Simulation summary

compound & symmetry & method & energy of formation [eV/atom] \\
\hline
Al6S2OSe6 & Imm2 & DFT (r2SCAN) & -1.27 \\